Ca2GaTaO6 in P21/c was studied in r²SCAN + spin-orbit coupling, where its valence-band spin splitting equals 0.00 meV, its spin-splitting parameter α of the valence band equals 0.00 eV Å, its conduction-band spin splitting equals 0.00 meV and its conduction-band spin-splitting coefficient α equals 0.00 eV Å.
Within r²SCAN + spin-orbit coupling, SrAgScS3 in P21/m (remark: The undoped crystal's own electrons and holes change the coefficient by 10 μV/K or more up to 10¹⁸ per cm³ at 900 K, and the second set's often at heavier doping and lower temperature too. Those values hang on the gap, and on giving electrons and holes the same relaxation time. r2SCAN usually makes a gap too narrow. HSE06 gives these bands a gap of 1.61 eV) is found to have an undoped electrical conductivity over relaxation time at 600 K of 0.00037 ×10¹⁸ per Ω m s and an undoped electrical conductivity over relaxation time at 900 K of 0.016 ×10¹⁸ per Ω m s.